Simulation summary

[r2SCAN] LaCu4Al (Cmmm): electric field gradient (EFG) Vzz at lanthanum nuclei = 5.41 ×10²¹ V/m², asymmetry parameter η of the La EFG tensor = 0.42, La quadrupolar coupling constant CQ (absolute value) = 26.9 MHz, highest nuclear quadrupole resonance frequency of lanthanum = 5.67 MHz, electric field gradient (EFG) Vzz at aluminum nuclei = -0.54 ×10²¹ V/m², asymmetry parameter η of the Al EFG tensor = 0.22
[r2SCAN] PuNi2GeH (Cmcm): electric field gradient (EFG) Vzz at nickel nuclei = -1.87 ×10²¹ V/m², asymmetry parameter η of the Ni EFG tensor = 0.04, Ni quadrupolar coupling constant CQ (absolute value) = 7.34 MHz, highest nuclear quadrupole resonance frequency of nickel = 3.67 MHz, electric field gradient (EFG) Vzz at germanium nuclei = -2.90 ×10²¹ V/m², asymmetry parameter η of the Ge EFG tensor = 0.15
[r2SCAN] BiRhTe (P21/c): electric field gradient (EFG) Vzz at bismuth nuclei = 69.7 ×10²¹ V/m², asymmetry parameter η of the Bi EFG tensor = 0.12, Bi quadrupolar coupling constant CQ (absolute value) = 712 MHz, highest nuclear quadrupole resonance frequency of bismuth = 118 MHz, electric field gradient (EFG) Vzz at rhodium nuclei = -1.41 ×10²¹ V/m², asymmetry parameter η of the Rh EFG tensor = 0.44
[r2SCAN] Au₅GeMg (P4/mmm, no. 123): electric field gradient (EFG) Vzz at magnesium nuclei = 0.18 ×10²¹ V/m², asymmetry parameter η of the Mg EFG tensor = 0.00, Mg quadrupolar coupling constant CQ (absolute value) = 0.842 MHz, highest nuclear quadrupole resonance frequency of magnesium = 0.253 MHz, electric field gradient (EFG) Vzz at germanium nuclei = 3.27 ×10²¹ V/m², asymmetry parameter η of the Ge EFG tensor = 0.00
[r2SCAN] As₄Hf₂Ni₃PdZr (Pm, no. 6): electric field gradient (EFG) Vzz at zirconium nuclei = -3.89 ×10²¹ V/m², asymmetry parameter η of the Zr EFG tensor = 0.54, Zr quadrupolar coupling constant CQ (absolute value) = 16.6 MHz, highest nuclear quadrupole resonance frequency of zirconium = 4.73 MHz
[r2SCAN+U] Cr2(PO4)Br (P21/c): electric field gradient (EFG) Vzz at phosphorus nuclei = -2.86 ×10²¹ V/m², asymmetry parameter η of the P EFG tensor = 0.18, electric field gradient (EFG) Vzz at bromine nuclei = -12.6 ×10²¹ V/m², asymmetry parameter η of the Br EFG tensor = 0.96, Br quadrupolar coupling constant CQ (absolute value) = 94.1 MHz, highest nuclear quadrupole resonance frequency of bromine = 53.8 MHz
[r2SCAN] AlO₆Sc₃ (Cmc2₁, no. 36): electric field gradient (EFG) Vzz at aluminum nuclei = -1.79 ×10²¹ V/m², asymmetry parameter η of the Al EFG tensor = 0.34, Al quadrupolar coupling constant CQ (absolute value) = 6.34 MHz, highest nuclear quadrupole resonance frequency of aluminum = 1.86 MHz
[r2SCAN+rVV10] Ag₂GePbSe₄ (I222, no. 23): electric field gradient (EFG) Vzz at silver nuclei = -11.1 ×10²¹ V/m², asymmetry parameter η of the Ag EFG tensor = 0.95, electric field gradient (EFG) Vzz at lead nuclei = -17.3 ×10²¹ V/m², asymmetry parameter η of the Pb EFG tensor = 0.11, electric field gradient (EFG) Vzz at germanium nuclei = 0.68 ×10²¹ V/m², asymmetry parameter η of the Ge EFG tensor = 0.40
[r2SCAN] BaGa₁₂Zn₆ (R3̄m, no. 166): electric field gradient (EFG) Vzz at barium nuclei = -6.72 ×10²¹ V/m², asymmetry parameter η of the Ba EFG tensor = 0.00, Ba quadrupolar coupling constant CQ (absolute value) = 38.3 MHz, highest nuclear quadrupole resonance frequency of barium = 19.2 MHz, electric field gradient (EFG) Vzz at zinc nuclei = -2.38 ×10²¹ V/m², asymmetry parameter η of the Zn EFG tensor = 0.85
[r2SCAN] SrAg4In6 (P-6m2): electric field gradient (EFG) Vzz at strontium nuclei = -1.65 ×10²¹ V/m², asymmetry parameter η of the Sr EFG tensor = 0.00, Sr quadrupolar coupling constant CQ (absolute value) = 12.2 MHz, highest nuclear quadrupole resonance frequency of strontium = 2.03 MHz
[r2SCAN] Ge₄HfNi₄Zr₂ (Immm, no. 71): electric field gradient (EFG) Vzz at hafnium nuclei = 3.32 ×10²¹ V/m², asymmetry parameter η of the Hf EFG tensor = 0.63, Hf quadrupolar coupling constant CQ (absolute value) = 271 MHz, highest nuclear quadrupole resonance frequency of hafnium = 55.6 MHz, electric field gradient (EFG) Vzz at zirconium nuclei = -3.84 ×10²¹ V/m², asymmetry parameter η of the Zr EFG tensor = 0.77
[r2SCAN] NiRh6Ga (C2/m): electric field gradient (EFG) Vzz at nickel nuclei = -5.49 ×10²¹ V/m², asymmetry parameter η of the Ni EFG tensor = 0.02, Ni quadrupolar coupling constant CQ (absolute value) = 21.5 MHz, highest nuclear quadrupole resonance frequency of nickel = 10.7 MHz, electric field gradient (EFG) Vzz at gallium nuclei = -0.78 ×10²¹ V/m², asymmetry parameter η of the Ga EFG tensor = 0.42